{"compound": "Ti2NbTe", "space_group": "P4/mmm, No. 123", "method": "DFT (r2SCAN)", "states at the Fermi level [per eV per atom]": 0.67}
{"compound": "MgCd2S3", "space_group": "P-3m1, No. 164", "method": "PET-OMat-S (machine-learned potential)", "mean lattice thermal conductivity at 300 K [W/(m K)]": 1.592, "lattice thermal conductivity across the c axis at 300 K [W/(m K)]": 1.697, "lattice thermal conductivity along the c axis at 300 K [W/(m K)]": 1.381, "mean lattice thermal conductivity at 300 K with a single isotope of each element [W/(m K)]": 1.597}
{"compound": "CoPd2Se2", "space_group": "Ibam, No. 72", "method": "DFT (r2SCAN)", "field gradient Vzz (Co) [×10²¹ V/m²]": 2.59, "field gradient's asymmetry (Co)": 0.05, "quadrupole coupling size (Co) [MHz]": 26.4, "highest NQR line (Co) [MHz]": 5.65, "field gradient Vzz (Se) [×10²¹ V/m²]": -6.27, "field gradient's asymmetry (Se)": 0.07}
{"compound": "YNiAl4", "space_group": "Cmcm", "method": "DFT (r2SCAN)", "colour CIELAB (L*)": 80, "colour CIELAB (a*)": 0.00, "colour CIELAB (b*)": -1, "colour CIELAB (C*)": 1}
{"compound": "La2ScGaO6", "space_group": "P21/c", "method": "hybrid DFT (HSE06)", "electronic permittivity": 4.33, "refractive index": 2.08, "birefringence": 0.033, "reflectance below the gap": 0.123, "electronic polarisability [Å³ per formula unit]": 15.8}
{"compound": "HgCdSBr", "space_group": "Cmmm", "method": "DFT (r2SCAN)", "cohesive energy [eV per atom]": 1.80}
{"compound": "CaBi4O9", "space_group": "P2/c", "method": "hybrid DFT (HSE06)", "calculated band gap [eV]": 2.19}
{"compound": "HoSe (holmium monoselenide)", "space_group": "I4/mmm, No. 139", "method": "DFT (PBEsol)", "lattice constant c [Å]": 5.730, "density [g/cm³]": 8.518, "mean distance to the nearest neighbour [Å]": 2.865}
{"compound": "Mg3La3Ir2Au", "space_group": "P31m, No. 157", "system": "neutral point defect Vac_La, 27-atom simulation cell, with respect to the elemental phases", "method": "DFT (r2SCAN)", "remark": "doubtful: it includes the strain energy of another functional's geometry", "formation energy [eV]": 2.95}
{"compound": "C6H4AgN5", "space_group": "P-1, No. 2", "method": "r2SCAN with spin–orbit coupling", "valence spin splitting [meV]": 0.00, "valence spin splitting coefficient α [eV Å]": 0.00, "conduction spin splitting [meV]": 0.00, "conduction spin splitting coefficient α [eV Å]": 0.00}
{"compound": "KPr(SeO4)2", "space_group": "P21/c", "method": "DFT (r2SCAN)", "distance to the next valence band [eV]": 0.00}
{"compound": "LaPtNiSi", "space_group": "R3m", "method": "PET-OMat-S (machine-learned potential)", "elastic constant C44 [GPa]": 14.01, "Poisson's ratio (Hill average)": 0.384, "longitudinal speed of sound in a polycrystal [km/s]": 3.934, "transverse speed of sound in a polycrystal [km/s]": 1.710, "elastic Debye temperature [K]": 215.1}
{"compound": "La4Ni2In3", "space_group": "P2/m", "method": "DFT (r2SCAN)", "bulk modulus [GPa]": 52}
{"compound": "Mn2Rh3Ge", "space_group": "P-3m1, No. 164", "system": "neutral point defect Rh_Ge, simulation box of 36 atoms", "method": "DFT (r2SCAN)", "density of states within about 0.4 eV of the Fermi level [states/eV per atom]": 0.485, "spin polarisation near the Fermi level [%]": 47.18, "net spin moment of the cell [μB]": 55.24, "largest spin moment on one atom [μB]": 3.861}
{"compound": "Hf2Ti3Ir", "space_group": "P6_3/mmc, No. 194", "method": "DFT (r2SCAN)", "field gradient's asymmetry (Hf)": 0.00, "field gradient Vzz (Ti) [×10²¹ V/m²]": -0.40, "field gradient's asymmetry (Ti)": 0.30}
{"compound": "Li2CoAgH6", "space_group": "P-3m1, No. 164", "method": "DFT (r2SCAN)", "nearest neighbours (Co–H) [Å]": 1.53, "nearest neighbours (Li–H) [Å]": 1.99, "nearest neighbours (Ag–H) [Å]": 2.11}